Calculations on Rb₂SiS₃ [C2/m, no. 12] with Boltzmann equation in r2SCAN yield a r2SCAN BTE coherent share of κ_lat at room temperature of 22.69 %, a ratio of maximum to minimum directional lattice thermal conductivity at room temperature from the Boltzmann transport equation with the r2SCAN functional of 1.40, a smallest eigenvalue of the κL tensor at room temperature (r2SCAN-BTE) of 0.53 W/(m·K), an average phonon linewidth-to-frequency ratio at room temperature from the Boltzmann transport equation with r2SCAN of 6.25 % and an orientationally averaged κ_lat at room temperature from r2SCAN of 0.60 W/(m·K).
Calculations on Mg₂CoV₂O₈ [Cmce, no. 64] with r2SCAN+U yield an atomic volume of 11.0 Å³/atom.
With r²SCAN, we obtain for a MnGe(202̄3) slab [P6₃/mmc, no. 194] a specific surface energy of 1.32 J m⁻².
With r²SCAN, we obtain for MgPd₄Ga₃ [R3, no. 146] a Pd-4d N(EF) per eV per Pd atom of 0.24, a Ga-4s N(EF) per eV per Ga atom of 0.12 and a Ga-4p N(EF) per eV per Ga atom of 0.47.
With r²SCAN, we obtain for BaAg(SeO3)2 [C2/c] a hole effective mass along [010] of 2.4 m0, a hole effective mass at 19 degrees from the crystallographic c direction of 2.5 m0 and a hole effective mass at 19° from the normal to the bc plane of 4.7 m0.
With OFR2, we obtain for PbVO3 [P4/mmm] an electronic density of states near the Fermi level (within about 0.4 eV) of 0.412 states/eV per atom.
Calculations on TlCeIn2I6 [R3] with r2SCAN+U yield an energy above the ground-state hull of 39 meV/atom and a ρ of 4.59 g/cm3.
With Boltzmann transport at a constant relaxation time (r2SCAN's bands fitted to HSE06's, with spin-orbit coupling), we obtain for Na₂AuSb [Cmcm, no. 63] (temperature: 600, bands: hse06, doping: 19) a thermoelectric power from the band structure alone for 10¹⁹ electrons/cm³ at 600 K of -294 μV/K, an electron conductivity effective mass at 600 K and a carrier concentration of 10¹⁹ cm⁻³ of 0.24 m0, an electron Fermi-surface complexity factor (carrier density 10¹⁹ cm⁻³, T = 600 K) of 2.9, a power factor S²σ at optimal electron doping at 600 K for a relaxation time of 10 fs of 18.1 μW/(cm K²), a maximum n-type power factor along the best axis at 600 K (τ = 10 fs) of 41.9 μW/(cm K²) and a ratio of the maximum n-type power factor along the best axis to the worst-axis power factor at the same carrier concentration and 600 K of 9.5.